Simulation summary

Zn2Pd4Sc3 (space group C2/m, #12) by PET-OMat-S (machine-learned potential) → volume of the conventional unit cell 311.3 Å³, number of formula units Z 2
SnHfO4 (space group I41/amd, #141) by PET-OMat-S (machine-learned potential) → volume of the conventional unit cell (24 atoms) 317.7 Å³
CdInSbSe (space group R3m) by r2SCAN → volume of the conventional unit cell (hexagonal axes) 386.7 Å³, number of formula units Z 3
ordered InSb0.25As0.5P0.25 (space group P-42m, #111) by PBEsol → volume of the conventional unit cell 232.4 Å³, number of atoms in the cell 8
ordered In0.5Al1.5O3 (space group R-3, #148) by MACE-MPA-0 (machine-learned potential) → volume of the conventional unit cell (hexagonal axes, 60 atoms) 587.3 Å³, volume per atom 9.789 Å³
HfSeS (space group P-3m1, #164) by r2SCAN+D4 → volume of the conventional unit cell (6 atoms) 145.4 Å³, volume per atom 24.23 Å³
AlGdCaO4 (space group I4mm, #107) by r2SCAN → volume of the conventional unit cell 159.0 Å³, number of atoms in the cell 14
Mo2WTa2O14 (space group P1, #1) by r2SCAN+rVV10 → volume of the conventional unit cell 264.5 Å³, number of formula units Z 1